First-principles data

hexagonal Ti(10-10) on top of orthorhombic InSbS3(001) | r2SCAN+rVV10 (remark: this method failed a lab check: work of separation) | work of separation 3.24 J/m²
La2RhP (Amm2) | r2SCAN | mean Bader charge (La) 1.43 e | mean Bader charge (Rh) -1.30 e | mean Bader charge (P) -1.57 e